vdW-DF3-opt1 gives CaLaCu$_2$Pb$_2$ (P$\bar{3}$m1) a unit cell volume (Z = 1) of 141.5 Å³.
SevenNet-l3i5 (machine-learned potential) predicts that BaPbHf$_2$O$_6$ (Pmm2) has a unit cell volume (10 atoms) of 147.3 Å³ and a volume per atom of 14.73 Å³.
r2SCAN+rVV10 predicts that AgRuH$_2$Cl$_8$ (P$\bar{1}$) has a unit cell volume of 264.1 Å³ and a number of formula units Z of 1.
r2SCAN+rVV10 predicts that CsV$_6$Sb$_6$ (C2/m) has a unit cell volume (26 atoms) of 605.5 Å³.